First-principles data

When Zr₄AuIn₃ (space group P4/mmm, No. 123) is calculated with r²SCAN, the computed energy band gap is 0.00 eV. We ran HSE on AlCl₃ (space group R-3, No. 148) and found that its computed energy band gap is 6.84 eV. We ran HSE on Sr₂BiS₄ (space group Pbam, No. 55) and found that its computed energy band gap is 0.00 eV. When CsWF₇ (space group Pa-3, No. 205) is calculated with HSE, the computed energy band gap is 6.46 eV. We ran DFT-LDA on NiAuSn2 (space group P-3m1) and found that its computed energy band gap is 0.00 eV. We ran r²SCAN on Ti5Zn4Ga (space group P4/mmm) and found that its computed energy band gap is 0.00 eV. We ran r²SCAN on the (010) surface of GaAlAsSb (space group Pmc21) (14.4 Å film) and found that its computed energy band gap is 0.57 eV. When Na2SrHfS4 (space group P2/m) is calculated with HSE, the computed energy band gap is 2.24 eV. We ran HSE on C₄H₁₂N₆O₃ (space group P-1, No. 2) and found that its computed energy band gap is 4.84 eV. In experiments on BaSnO3 (Pm-3m), the band gap is 3.1 eV (perovskite). We ran r²SCAN on cubic BaSnO₃ and found that its computed energy band gap is 1.56 eV. When WMoN4 (space group P1) is calculated with r²SCAN, the computed energy band gap is 0.00 eV. We ran HSE on ordered HgTe₀.₂₅Se₀.₅S₀.₂₅ (space group I-42m, No. 121) and found that its computed energy band gap is 0.00 eV.